First-principles data

CsPm(SeO4)2 in P-3 | r²SCAN | volume of the conventional unit cell (Z = 1): 239.6 Å³
Au2SbO3 in P-1 | r2SCAN+rVV10 | conventional cell volume (24 atoms): 324.7 Å³
TiCu4Cd in F-43m | r2SCAN-L | unit cell volume: 332.3 Å³ | number of formula units Z: 4
Zr6Ga2FeN3 in C2/m | HSEsol | cell volume V (24 atoms): 373.8 Å³ | volume per atom: 15.58 Å³
Ti8Si5Ge3 in Pm | MACE-MPA-0 (machine-learned potential) | unit cell volume: 242.9 Å³ | number of formula units Z: 1
alpha-MoGe2 | HSE | unit cell volume: 185.9 Å³ | number of atoms in the cell: 12 | volume per atom: 15.49 Å³
Mn2CoPtNi12 in I4/mmm | GGA-PBEsol | unit-cell volume (Z = 2): 351.0 Å³
Ca2Pd2Cd in Immm | r2SCAN+rVV10 | conventional cell volume: 222.9 Å³ | number of atoms in the cell: 10
YInH6 in R-3m | r²SCAN | unit-cell volume (hexagonal axes, Z = 3): 234.0 Å³
W3SiN6 in P-62m | r²SCAN | volume of the unit cell: 659.4 Å³ | number of formula units Z: 6
ordered Sr0.25Ca0.75O in R-3m | GGA-PBE | volume of the unit cell (hexagonal axes): 358.9 Å³ | number of atoms in the cell: 24
Si4Ge3C in P-43m | SevenNet-0 (machine-learned potential) | cell volume V (8 atoms): 147.3 Å³
Sr2MgAl2In in Cm | GGA-PBEsol | unit cell volume: 324.7 Å³ | number of formula units Z: 2
Nb3Mo in P4/mmm | HSE | unit-cell volume (4 atoms): 68.43 Å³
K2NaH3Cl6 in C2/m | r²SCAN | unit cell volume: 667.4 Å³ | number of formula units Z: 2
RuFeCoGa in F-43m | GGA-PBEsol | cell volume V: 195.0 Å³ | number of atoms in the cell: 16 | volume per atom: 12.19 Å³